DFT results

CaY2O4 in Cmcm; r2SCAN+D3(BJ); unit cell volume (28 atoms): 390.6 Å³
Hg₄SSe₃ in R3m, no. 160; DFT (PBEsol); volume of the unit cell (hexagonal axes): 670.8 Å³; number of formula units Z: 3; volume per atom: 27.95 Å³
intermetallic HfTaCo in Fmmm, no. 69; r2SCAN meta-GGA; unit cell volume (24 atoms): 391.4 Å³
intermetallic ZrTiFeAl₃ in R3m, no. 160; PET-OMat-S (machine-learned potential); cell volume (hexagonal axes): 288.2 Å³; number of formula units Z: 3
nickel zirconium sulfide NiZrS₂ in Pnma, no. 62; r2SCAN meta-GGA; unit cell volume (16 atoms): 275.2 Å³
intermetallic Ir₂Ga₂Sn in P3̄m1, no. 164; HSE06 hybrid DFT; unit-cell volume (Z = 1): 85.67 Å³
magnesium tin oxide MgSn₂O₃ in Cmme, no. 67; PBE+D3(BJ); unit cell volume: 420.0 Å³; number of atoms in the cell: 24
NbWHf2O8 in Cm; r2SCAN meta-GGA; conventional cell volume: 311.8 Å³; number of atoms in the cell: 24; volume per atom: 12.99 Å³
rubidium thallium manganese bromide Rb₃TlMn₂Br₉ in P3̄m1, no. 164; r2SCAN+U+rVV10; unit-cell volume (Z = 1): 488.1 Å³
PbHg3S2Te2 in Amm2; r2SCAN meta-GGA; volume of the conventional unit cell (16 atoms): 497.6 Å³; volume per atom: 31.10 Å³
zirconium rhodium phosphide ZrRhP in F4̄3m, no. 216; PBEsol+SOC; unit cell volume: 207.7 Å³; number of formula units Z: 4; volume per atom: 17.31 Å³
SrSO₄ in Cmcm, no. 63; r2SCAN meta-GGA; volume of the unit cell (Z = 4): 349.0 Å³